Simulation summary

1. La1 O12 Sb5 (R-3m): GW (G₀W₀@r²SCAN) calculated band-gap energy 5.50 eV
2. Ga1 In2 O6 V1 (R3): r²SCAN+U shifted to the HSE06 gap refractive index at 589 nm (E ⊥ c) 2.12, refractive index along the c axis at 589 nm 2.05
3. Cd1 Se4 Zn3 (Amm2): r²SCAN softest optical mode frequency at q = 0 (negative if unstable) 16.68 cm⁻¹, average lattice thermal conductivity at 300 K 3.366 W/(m K), average lattice thermal conductivity of the isotopically pure crystal at 300 K 3.418 W/(m K)
4. Sn1 Sr2 (Pnma), neutral Sn vacancy, Sn-rich regime: r²SCAN formation energy 3.10 eV
5. Cu1 Pt1 Y2 (Pmn2_1): r²SCAN elastic constant C11 134 GPa, elastic constant C12 75.6 GPa, elastic constant C13 81.9 GPa, elastic constant C22 118 GPa, elastic constant C23 68.4 GPa, elastic constant C33 132 GPa
6. Ba1 Be2 Cs2 F8 (R-3m): r²SCAN occupation n_5p per Cs atom 5.9, cesium 5p band centre (filled states only, valence band top at zero) -4.18 eV, occupation n_5p per Ba atom 5.9, barium 5p band centre (filled states only, valence band top at zero) -8.44 eV, occupation n_2p per F atom 5.7, fluorine 2p band centre (filled states only, valence band top at zero) -1.09 eV
7. RbLaO2(10-14) with a Cu3VS4(100) overlayer: r²SCAN+rVV10 with HSE06 band edges valence-band offset (Cu3VS4 minus RbLaO2) 0.321 eV, conduction-band offset (Cu3VS4 minus RbLaO2) -2.42 eV
8. Cu1 Pd1 Zn2 (Pmmn): r²SCAN magnitude of C_Q(Cu) 8.28 MHz, highest zero-field quadrupole resonance frequency of the Cu nuclei 4.63 MHz, Zn-site V_zz 1.11 ×10²¹ V/m², asymmetry parameter of the electric field gradient at Zn 0.13, magnitude of C_Q(Zn) 3.28 MHz, highest zero-field quadrupole resonance frequency of the Zn nuclei 0.982 MHz
9. TlBr (Cmcm), sheet, 4 layers: DFT-LDA cleavage energy E_cl 0.40 J m-2
10. CuGaSe2(103) with a CuInS2(103) overlayer, coincidence cell 3: HSE (remark: not checked against measurements) valence-band offset (CuInS2 minus CuGaSe2) -0.19 eV, conduction-band offset (CuInS2 minus CuGaSe2) -0.37 eV
11. F1 Nb3 O7 (Pnma): r²SCAN shifted to the HSE06 gap threshold energy for direct absorption of 1 per micrometer 4.12 eV, calculated E_onset − E_g 0.30 eV, threshold energy for direct absorption of 10 per micrometer 4.41 eV, α_direct at λ = 589 nm 0.00 per μm, ideal solar conversion efficiency of a 0.5 micron thick PV cell without phonon-assisted absorption 0.0 %
12. Mg3(BO3)2 (Pnnm): revPBE+D3 E_f -2.64 eV/atom